Holes in MgZn7Se8 (F-43m) was studied in PBEsol on HSE06 bands+SOC, where its maximum phonon energy equals 39 meV.